DFT results

- Ag2SbF8 (space group C2/m): r2SCAN+rVV10 single-crystal elastic constant C44 5.2 GPa, single-crystal elastic constant C55 16.8 GPa, single-crystal elastic constant C66 0.9 GPa, single-crystal elastic constant C15 -7.2 GPa, single-crystal elastic constant C25 0.6 GPa, single-crystal elastic constant C35 -22.0 GPa
- tetragonal CdPt6Sn (space group P4/mmm): r2SCAN free-carrier plasma energy without interband screening 4.49 eV, lowest unscreened intraband plasma energy over electric-field directions 4.27 eV, lowest plasmon energy ħω_pl 22.48 eV, −ε′/ε″ (633 nm) 0.19, αs (opaque sample) 37 %, luminous transmittance of a 10 nm thick film 14 %